1. tetragonal double perovskite barium yttrium tantalate, 300 K: r²SCAN lattice thermal conductivity κL in the a direction 2.0 W/(m·K), κL,b 2.0 W/(m·K), phonon thermal conductivity parallel to c 2.1 W/(m·K)
2. monoclinic InGaBAlP₄ (space group Pm), ε_[001] = -2.4%, uniaxial: mBJ calculated minimum direct band gap 1.226 eV